We ran r2SCAN+rVV10 on trigonal CaMg2Sb2 (10-11) on top of rock-salt MgO (100) and found that its work of separation per unit area is 0.490 J/m2, its shortest nearest-neighbor distance across the interface is 2.02 angstrom and its interfacial dipole is 0.440 eV.

We ran r2SCAN shifted to the HSE06 gap on Sr3Os2O10 [C2/m] and found that its refractive index in the long-wavelength limit is 2.63, its high-frequency dielectric constant ε∞ is 6.92, its 589 nm refractive index is 4.10, its long-wavelength birefringence is 0.738, its double refraction for 589 nm light is 3.187 and its direct absorption onset at α = 1 μm⁻¹ is 1.57 eV.

We ran r2SCAN on NbNi12Zn3 [P4/mmm] and found that its Fermi-level density of states is 0.56 per eV per atom.

We ran HSE06 on PbZnS2 [Pmn21] (pressure: 1 GPa) and found that its calculated lowest direct band-gap energy E_dir is 1.779 eV.

When Li8CoN3 [C2/m] is calculated with r2SCAN, the ⟨V_Bader⟩(Li) is 3.5 Å^3, the ⟨V_Bader⟩(Co) is 23.6 Å^3 and the ⟨V_Bader⟩(N) is 25.9 Å^3.

We ran r2SCAN on double perovskite LiBa2ReO6 and found that its Bader partial charge averaged over Li sites is 0.92 e, its Bader partial charge averaged over Ba sites is 1.62 e, its Bader partial charge averaged over Re sites is 3.06 e and its Bader partial charge averaged over O sites is -1.20 e.

When hexagonal NbSi2 (10-10) on top of perovskite LaRhO3 (001) is calculated with r2SCAN+rVV10 (remark: this method failed a lab check: work of separation), the work of separation per unit area is 3.24 J/m2.

When RbNa2MnH6 [P21/c] is calculated with r2SCAN, the net magnetic moment μ is 0.00 Bohr magnetons per atom.